## FeTlKCl5 (C2/c, no. 15)
r2SCAN+U+rVV10 results
unit cell volume: 934.4 Å³
number of formula units Z: 4

## TaNbC2 (R3m)
DFT-r2SCAN results
unit cell volume (hexagonal axes): 136.7 Å³
number of atoms in the cell: 12
volume per atom: 11.39 Å³